Calculations on V3Ca5LiO9 [P1] with HSE06 yield a net moment of 0.11 μB/atom.

Calculations on C10H10Cl2CoN2O2 [C2/c] with r²SCAN+rVV10 shifted to the HSE06 gap yield a refractive index at 589 nm (at 41° from a) of 1.56, a refractive index at 589 nm (along b) of 1.75 and a refractive index at 589 nm (at 22° from c) of 1.95.

With r2SCAN, we obtain for Rh2MgSc4 [R-3m] a mean Bader basin volume (Sc) of 13.1 Å³, a mean Bader basin volume (Mg) of 7.0 Å³ and a mean Bader basin volume (Rh) of 40.2 Å³.

With SCAN, we obtain for SnHfS4 [P2/m] a calculated smallest direct gap of 1.094 eV.

With r2SCAN, we obtain for GaZn5 [Amm2] a states at the Fermi level per eV per atom of its element (Zn 3d) of 0.007, a states at the Fermi level per eV per atom of its element (Ga 4s) of 0.13 and a states at the Fermi level per eV per atom of its element (Ga 4p) of 0.28.

Calculations on VTaAlO6 [P4_2nm] with HSE06 yield an electronic permittivity of 5.12, a refractive index of 2.26, a birefringence of 0.076, a reflectance below the gap of 0.150 and an electronic polarisability of 12.6 Å³ per formula unit.

Calculations on Mo2V5Nb [I4/mmm] with r2SCAN yield a density of 7.74 g/cm³.

Calculations on MoNbTe4 [Pm] with r²SCAN+rVV10 yield an exfoliation energy of 25.3 meV/Å², an exfoliation energy of 97 meV/atom and a layer ionisation energy of 5.32 eV.